When Zr5Al2C3 [R-3m] is calculated with r2SCAN, the formation energy relative to the convex hull is 30 meV/atom, the cohesion energy is 6.66 eV/atom, the density of states at the Fermi level is 0.26 per eV per atom, the Sommerfeld constant without mass enhancement is 6.2 mJ/(mol K²) and the calculated density is 5.48 g/cm3. When orthorhombic Zn<sub>7</sub>Au<sub>3</sub>Rh [Cmcm] is calculated with r2SCAN, the formation energy relative to the convex hull is 65 meV/atom, the cohesion energy is 2.58 eV/atom, the density of states at the Fermi level is 0.28 per eV per atom, the Sommerfeld constant without mass enhancement is 7.2 mJ/(mol K²), the calculated density is 11.33 g/cm3 and the E<sub>form</sub> (SOC) is -0.220 eV/atom. We ran r2SCAN on La2Pt7Al12 [P-6] and found that its formation energy relative to the convex hull is 24 meV/atom, its cohesion energy is 5.40 eV/atom, its density of states at the Fermi level is 0.24 per eV per atom, its Sommerfeld constant without mass enhancement is 11.6 mJ/(mol K²), its calculated density is 9.03 g/cm3 and its E<sub>form</sub> (SOC) is -1.065 eV/atom. We ran r2SCAN on Li2AuBi [F-43m] and found that its formation energy relative to the convex hull is 30 meV/atom, its cohesion energy is 2.68 eV/atom, its density of states at the Fermi level is 0.10 per eV per atom, its Sommerfeld constant without mass enhancement is 0.92 mJ/(mol K²), its calculated density is 9.10 g/cm3 and its E<sub>form</sub> (SOC) is -0.453 eV/atom. We ran r2SCAN on monoclinic TaZrCa<sub>2</sub>N<sub>4</sub> [P2/m] and found that its formation energy relative to the convex hull is 7 meV/atom, its cohesion energy is 6.23 eV/atom, its density of states at the Fermi level is 0.20 per eV per atom, its Sommerfeld constant without mass enhancement is 3.68 mJ/(mol K²), its calculated density is 6.73 g/cm3 and its E<sub>form</sub> (SOC) is -1.607 eV/atom. We ran r2SCAN on Nb3VSn2C2 [P3m1] and found that its formation energy relative to the convex hull is 22 meV/atom, its cohesion energy is 6.16 eV/atom, its density of states at the Fermi level is 0.52 per eV per atom, its Sommerfeld constant without mass enhancement is 9.84 mJ/(mol K²), its calculated density is 8.00 g/cm3 and its E<sub>form</sub> (SOC) is -0.450 eV/atom. We ran r2SCAN on TiAuSi [Pnma] and found that its formation energy relative to the convex hull is 48 meV/atom, its cohesion energy is 4.74 eV/atom, its density of states at the Fermi level is 0.61 per eV per atom, its Sommerfeld constant without mass enhancement is 4.29 mJ/(mol K²), its calculated density is 9.60 g/cm3 and its E<sub>form</sub> (SOC) is -0.514 eV/atom. We ran r2SCAN on orthorhombic AuPd<sub>2</sub>Ba<sub>2</sub> [Immm] and found that its formation energy relative to the convex hull is 37 meV/atom, its cohesion energy is 3.81 eV/atom, its density of states at the Fermi level is 0.43 per eV per atom, its Sommerfeld constant without mass enhancement is 5.05 mJ/(mol K²), its calculated density is 8.59 g/cm3 and its E<sub>form</sub> (SOC) is -0.664 eV/atom. We ran r2SCAN on tetragonal Ni<sub>5</sub>Tb<sub>2</sub>C<sub>3</sub> [P4/mbm] and found that its formation energy relative to the convex hull is 0.0 meV/atom, its density of states at the Fermi level is 0.28 per eV per atom, its Sommerfeld constant without mass enhancement is 6.6 mJ/(mol K²) and its calculated density is 8.45 g/cm3. When trigonal InNa<sub>2</sub>Rb<sub>3</sub>F<sub>9</sub> [P-3m1] is calculated with r2SCAN, the formation energy relative to the convex hull is 41 meV/atom, the cohesion energy is 3.75 eV/atom, the density of states at the Fermi level is 0.28 per eV per atom, the Sommerfeld constant without mass enhancement is 10.1 mJ/(mol K²) and the calculated density is 3.97 g/cm3. We ran r2SCAN on MnRh3As4 [Pm] and found that its formation energy relative to the convex hull is 66 meV/atom, its cohesion energy is 4.36 eV/atom, its density of states at the Fermi level is 0.35 per eV per atom, its Sommerfeld constant without mass enhancement is 6.64 mJ/(mol K²) and its calculated density is 8.78 g/cm3. When BaPtBi [P-6m2] is calculated with r2SCAN+rVV10, the formation energy relative to the convex hull is 10 meV/atom, the cohesion energy is 4.50 eV/atom, the density of states at the Fermi level is 0.65 per eV per atom, the Sommerfeld constant without mass enhancement is 4.59 mJ/(mol K²), the calculated density is 9.75 g/cm3 and the E<sub>form</sub> (SOC) is -0.813 eV/atom. When tetragonal InRu<sub>2</sub>Si [P4/mmm] is calculated with r2SCAN, the formation energy relative to the convex hull is 62 meV/atom, the cohesion energy is 5.26 eV/atom, the density of states at the Fermi level is 0.53 per eV per atom, the Sommerfeld constant without mass enhancement is 5.04 mJ/(mol K²) and the calculated density is 9.97 g/cm3. We ran r2SCAN on Mg6Pd2Ga [Immm] and found that its formation energy relative to the convex hull is 39 meV/atom, its cohesion energy is 2.75 eV/atom, its density of states at the Fermi level is 0.34 per eV per atom, its Sommerfeld constant without mass enhancement is 7.11 mJ/(mol K²) and its calculated density is 4.09 g/cm3. We ran r2SCAN on Sr2Rh2Zn3 [C2/m] and found that its formation energy relative to the convex hull is 2 meV/atom, its cohesion energy is 3.12 eV/atom, its density of states at the Fermi level is 0.44 per eV per atom, its Sommerfeld constant without mass enhancement is 7.21 mJ/(mol K²) and its calculated density is 6.49 g/cm3. We ran r2SCAN on monoclinic Sc<sub>2</sub>Y<sub>2</sub>C<sub>3</sub> [C2/m] and found that its formation energy relative to the convex hull is 64 meV/atom, its cohesion energy is 6.07 eV/atom, its density of states at the Fermi level is 0.11 per eV per atom, its Sommerfeld constant without mass enhancement is 1.82 mJ/(mol K²) and its calculated density is 4.08 g/cm3. When monoclinic HfAg<sub>2</sub>Na<sub>2</sub>Te<sub>4</sub> [C2/m] is calculated with r2SCAN+rVV10, the formation energy relative to the convex hull is 42 meV/atom, the cohesion energy is 3.53 eV/atom, the density of states at the Fermi level is 0.03 per eV per atom, the Sommerfeld constant without mass enhancement is 0.72 mJ/(mol K²), the calculated density is 6.49 g/cm3 and the E<sub>form</sub> (SOC) is -0.710 eV/atom. We ran r2SCAN on CuHfSn2S5 [Cmc21] and found that its formation energy relative to the convex hull is 98 meV/atom, its cohesion energy is 4.33 eV/atom, its density of states at the Fermi level is 0.42 per eV per atom, its Sommerfeld constant without mass enhancement is 8.82 mJ/(mol K²), its calculated density is 5.51 g/cm3 and its E<sub>form</sub> (SOC) is -0.815 eV/atom. When monoclinic PaCeRb<sub>2</sub>S<sub>4</sub> [P2/m] is calculated with r2SCAN+rVV10, the formation energy relative to the convex hull is 40 meV/atom, the cohesion energy is 5.05 eV/atom, the density of states at the Fermi level is 0.42 per eV per atom, the Sommerfeld constant without mass enhancement is 7.92 mJ/(mol K²), the calculated density is 4.85 g/cm3 and the E<sub>form</sub> (SOC) is -1.901 eV/atom. We ran r2SCAN on orthorhombic Ga<sub>10</sub>NiLa<sub>3</sub> [Pmmm] and found that its formation energy relative to the convex hull is 0.0 meV/atom, its cohesion energy is 3.87 eV/atom, its density of states at the Fermi level is 0.30 per eV per atom, its Sommerfeld constant without mass enhancement is 9.9 mJ/(mol K²) and its calculated density is 6.83 g/cm3. When cubic AlW<sub>6</sub>Ge [Pm-3] is calculated with r2SCAN, the formation energy relative to the convex hull is 67 meV/atom, the cohesion energy is 6.88 eV/atom, the density of states at the Fermi level is 0.44 per eV per atom, the Sommerfeld constant without mass enhancement is 8.32 mJ/(mol K²), the calculated density is 16.3 g/cm3 and the E<sub>form</sub> (SOC) is 0.047 eV/atom. When orthorhombic CuPt<sub>3</sub>Ca<sub>4</sub> [Pmm2] is calculated with r2SCAN, the formation energy relative to the convex hull is 39 meV/atom, the cohesion energy is 4.45 eV/atom, the density of states at the Fermi level is 0.27 per eV per atom, the Sommerfeld constant without mass enhancement is 5.04 mJ/(mol K²), the calculated density is 7.32 g/cm3 and the E<sub>form</sub> (SOC) is -0.748 eV/atom. When orthorhombic Ir<sub>2</sub>Mg<sub>5</sub>Y [Immm] is calculated with r2SCAN, the formation energy relative to the convex hull is 68 meV/atom, the cohesion energy is 3.75 eV/atom, the density of states at the Fermi level is 0.37 per eV per atom, the Sommerfeld constant without mass enhancement is 6.88 mJ/(mol K²), the calculated density is 6.05 g/cm3 and the E<sub>form</sub> (SOC) is -0.369 eV/atom. We ran r2SCAN on Ti3Al2O [P4132] and found that its formation energy relative to the convex hull is 0.0 meV/atom, its cohesion energy is 5.30 eV/atom, its density of states at the Fermi level is 0.37 per eV per atom, its Sommerfeld constant without mass enhancement is 5.28 mJ/(mol K²) and its calculated density is 4.35 g/cm3. We ran r2SCAN+U+rVV10 on monoclinic MoBr<sub>3</sub>Cl [C2/m] and found that its formation energy relative to the convex hull is 103 meV/atom, its density of states at the Fermi level is 0.35 per eV per atom, its Sommerfeld constant without mass enhancement is 4.15 mJ/(mol K²) and its calculated density is 4.41 g/cm3. When tetragonal Cu<sub>4</sub>CaSi<sub>3</sub> [P4/mmm] is calculated with r2SCAN, the formation energy relative to the convex hull is 60 meV/atom, the cohesion energy is 4.21 eV/atom, the density of states at the Fermi level is 0.33 per eV per atom, the Sommerfeld constant without mass enhancement is 6.24 mJ/(mol K²) and the calculated density is 5.19 g/cm3. We ran r2SCAN on cubic ZnNiSc<sub>4</sub> [F-43m] and found that its formation energy relative to the convex hull is 7 meV/atom, its cohesion energy is 4.02 eV/atom, its density of states at the Fermi level is 1.02 per eV per atom, its Sommerfeld constant without mass enhancement is 14.40 mJ/(mol K²) and its calculated density is 4.28 g/cm3. When Ag3SF6 [Cmc21] is calculated with r2SCAN+rVV10, the formation energy relative to the convex hull is 135 meV/atom, the cohesion energy is 3.07 eV/atom, the density of states at the Fermi level is 0.03 per eV per atom, the Sommerfeld constant without mass enhancement is 0.7 mJ/(mol K²) and the calculated density is 5.40 g/cm3. We ran r2SCAN on HfTiB4 [Immm] and found that its formation energy relative to the convex hull is 28 meV/atom, its cohesion energy is 7.03 eV/atom, its density of states at the Fermi level is 0.11 per eV per atom, its Sommerfeld constant without mass enhancement is 1.50 mJ/(mol K²), its calculated density is 8.06 g/cm3 and its E<sub>form</sub> (SOC) is -1.065 eV/atom. When Au4GaSb [P-1] is calculated with r2SCAN, the formation energy relative to the convex hull is 81 meV/atom, the cohesion energy is 3.19 eV/atom, the density of states at the Fermi level is 0.35 per eV per atom, the Sommerfeld constant without mass enhancement is 4.92 mJ/(mol K²), the calculated density is 13.67 g/cm3 and the E<sub>form</sub> (SOC) is -0.009 eV/atom. When hexagonal Al<sub>9</sub>Ru<sub>2</sub>Ca [P6/mmm] is calculated with r2SCAN, the formation energy relative to the convex hull is 90 meV/atom, the cohesion energy is 4.35 eV/atom, the density of states at the Fermi level is 0.23 per eV per atom, the Sommerfeld constant without mass enhancement is 6.4 mJ/(mol K²) and the calculated density is 3.94 g/cm3. We ran r2SCAN on orthorhombic VLa<sub>2</sub>N<sub>3</sub> [Immm] and found that its formation energy relative to the convex hull is 62 meV/atom, its cohesion energy is 5.93 eV/atom, its density of states at the Fermi level is 0.14 per eV per atom, its Sommerfeld constant without mass enhancement is 1.98 mJ/(mol K²) and its calculated density is 6.71 g/cm3.